| Compound | Symmetry | Theory | Result |
|---|---|---|---|
| Pd1 Zn3 Zr12 | P4/mmm | DFT (r2SCAN) | worst-axis ρ$_{0λ}$ 26.2 ×10⁻¹⁶ Ω m² |
| Ag1 B3 Pt6 | Cm | DFT (r2SCAN) | worst-axis ρ$_{0λ}$ 28.7 ×10⁻¹⁶ Ω m² |
| C1 Fe2 Mg1 Mn1 | P4/mmm | DFT (r2SCAN) | worst-axis ρ$_{0λ}$ 32.1 ×10⁻¹⁶ Ω m² |
| C1 S3 Te4 Y8 | R$\bar{3}$m | DFT (r2SCAN) | worst-axis ρ$_{0λ}$ 75.5 ×10⁻¹⁶ Ω m² |
| B24 Ba3 La1 | P4/mmm | DFT (r2SCAN) | worst-axis ρ$_{0λ}$ 120 ×10⁻¹⁶ Ω m² |
| Al1 Au2 | Pnma | DFT (r2SCAN) | worst-axis ρ$_{0λ}$ 18.4 ×10⁻¹⁶ Ω m² |
| La2Mg4RhPd | Amm2 | DFT (r2SCAN) | worst-axis ρ$_{0λ}$ 33.2 ×10⁻¹⁶ Ω m² |
| Cu3 Ge4 Mg1 Y2 | P$\bar{4}$m2 | DFT (r2SCAN) | worst-axis ρ$_{0λ}$ 59.1 ×10⁻¹⁶ Ω m² |
| Ga1 Rh2 Y5 | I4/mcm | DFT (r2SCAN) | worst-axis ρ$_{0λ}$ 27.8 ×10⁻¹⁶ Ω m²; degree of spin polarization of the current -6 % |
| Cu2AsSe4 | P-42m | DFT (r2SCAN) | worst-axis ρ$_{0λ}$ 20.6 ×10⁻¹⁶ Ω m² |
| Ge3 Li2 Tm3 | Cmcm | DFT (r2SCAN) | worst-axis ρ$_{0λ}$ 106 ×10⁻¹⁶ Ω m²; degree of spin polarization of the current 37 % |
| C1 N1 Ta6 | P$\bar{3}$1c | DFT (r2SCAN) | worst-axis ρ$_{0λ}$ 18.2 ×10⁻¹⁶ Ω m² |